Computed values

## zinc-blende ZnSe (space group F-43m)
LDA results
unit cell volume (8 atoms): 173.8 Å³

## SrMn2O4 (space group C2/c)
PBE results
unit cell volume: 355.7 Å³
number of atoms in the cell: 28